Crystal & Symmetry & Theory & Result \\
\hline
monoclinic NpAgTl$_{2}$Br$_{8}$ & P2/m & r2SCAN+U & modulus of the Np atomic spin moment with SO coupling 2.86 μB; total spin magnetization with SOC 3.12 μB per formula unit \\
orthorhombic ReGdB$_{4}$ & Pbam & r²SCAN & modulus of the Gd atomic spin moment with SO coupling 6.91 μB \\